HgLa₂O₂S₂ (P4₂/nmc, No. 137); DFT-HSE06; magnetization M 0.00 μ_B/atom
WSeS (P-3m1); r²SCAN+rVV10; magnetization M 0.00 μ_B/atom
Cs2AuF (R-3m); r²SCAN+rVV10; magnetization M 0.00 μ_B/atom
MoCrC2 (P-6m2); DFT-r2SCAN; magnetization M 0.00 μ_B/atom
AgBa₂LiAs₂ (P-6m2, No. 187); r²SCAN+rVV10; magnetization M 0.00 μ_B/atom
GaZn₄ (P-3m1, No. 164); DFT-r2SCAN; magnetization M 0.00 μ_B/atom
TcCeSi₂ (Cmcm, No. 63); DFT-PBE; magnetization M 0.00 μ_B/atom
Rh2CoSn (Fm-3m); DFT-PBE; magnetization M 0.60 μ_B/atom; vs lab value: Rh2CoSn (phase not stated): saturation moment per atom 0.412 μB (77 K, in 7 kOe)
ZnAu₃ (Cmce, No. 64); r²SCAN+rVV10; magnetization M 0.00 μ_B/atom
NbS₂Cl₂ (C2/m, No. 12); r²SCAN+D4; magnetization M 0.00 μ_B/atom
Au₅Ag₃Se₄ (P-1, No. 2); r²SCAN+rVV10; magnetization M 0.00 μ_B/atom
BeSrSi (P-6m2, No. 187); DFT-r2SCAN; magnetization M 0.00 μ_B/atom
PtNbGe (Pnma, No. 62); DFT-PBE; magnetization M 0.00 μ_B/atom
WTeO₆ (R-3, No. 148); r²SCAN+D4; magnetization M 0.00 μ_B/atom
SnHf (P2₁3, No. 198); DFT-r2SCAN; magnetization M 0.00 μ_B/atom
TaGaSr₂O₆ (I4/m, No. 87); r²SCAN+rVV10; magnetization M 0.00 μ_B/atom